According to MACE-MPA-0 (machine-learned potential), As2 Nd1 Pd2 Sr1 (Imm2) has a unit cell volume of 542.6 Å³ and a number of atoms in the cell of 24.